Simulation summary

When Ca2Os3B5 [C2] is calculated with DFT-r2SCAN, the density of electronic states at εF is 0.32 per eV per atom.
When MgHfCoNi [F-43m] is calculated with DFT-r2SCAN, the plasma energy ħω_p is 4.15 eV, the square root of the mean-square Fermi velocity is 4.93 ×10⁵ m/s and the product of electrical resistivity ρ and carrier mean free path λ is 14.7 ×10⁻¹⁶ Ω m².
When unstrained SiO2 (tridymite, Cc) is measured, the refractive index is 1.47 (at 589 nm, average over directions). When unstrained SiO2 (α-quartz, P3121) is measured, the exciton binding energy is 0.6 eV (single crystal, approximate, absorption edge minus first exciton peak). When SiO2 [Cc] (+3% shear strain between [010] and [001]) is calculated with HSE06+BSE, the electron–hole binding energy of the lowest direct excitonic state is 1.372 eV and the refractive index at λ = 589 nm from the Bethe–Salpeter equation is 1.535.
We ran r2SCAN+rVV10 on CaSnSe3 [R-3] (at 300 K) and found that its intragrain lattice thermal conductivity along a for a grain size of 100 nm is 1.7 W/(m·K), its grain-interior phonon thermal conductivity parallel to b at 100 nm grain size is 1.7 W/(m·K) and its phonon thermal conductivity in the c direction inside one 100 nm grain is 1.6 W/(m·K).